Calculated properties

With r²SCAN0, we obtain for Y4AlO6(AsO4) [Cc] a cell volume (64 atoms) of 886.4 Å³ and a volume per atom of 13.85 Å³.
With PBE, we obtain for alpha-Sr3(PO4)2 [R-3m] a volume of the unit cell (hexagonal axes, Z = 3) of 516.4 Å³ and a volume per atom of 13.24 Å³.
Calculations on Zr5Al [P4/mmm] with r2SCAN yield a unit cell volume (6 atoms) of 132.2 Å³.
Calculations on Lu2ScS4 [Cm, No. 8] with PBEsol yield a volume of the conventional unit cell (Z = 2) of 292.5 Å³.
Calculations on Y4AgS2 [R-3m, No. 166] with r2SCAN yield a volume of the conventional unit cell (hexagonal axes) of 519.8 Å³, a number of atoms in the cell of 21 and a volume per atom of 24.75 Å³.
With r2SCAN, we obtain for Y3Rh2Ge [Cmcm, No. 63] a conventional cell volume (24 atoms) of 525.6 Å³.
With PET-OMat-S (machine-learned potential), we obtain for CoNiAl2 [P4/mmm, No. 123] a unit cell volume of 47.38 Å³ and a number of formula units Z of 1.
With LDA, we obtain for 1T-TiSe2 a unit cell volume of 59.20 Å³ and a number of formula units Z of 1.
With r2SCAN, we obtain for CoV2Se4 [C2/m, No. 12] a volume of the unit cell (Z = 2) of 264.5 Å³ and a volume per atom of 18.89 Å³.
Calculations on Ge3SSe2 [I4/mmm] with PET-OMat-S (machine-learned potential) yield a unit cell volume of 263.0 Å³, a number of formula units Z of 2 and a volume per atom of 21.92 Å³.
With r2SCAN, we obtain for Hf4N3 [R-3m, No. 166] a unit cell volume (hexagonal axes, 21 atoms) of 277.2 Å³.
With PET-OMAD-S (machine-learned potential), we obtain for Ga5Sb3S [P6_3/mcm, No. 193] a unit cell volume of 389.4 Å³, a number of formula units Z of 2 and a volume per atom of 21.64 Å³.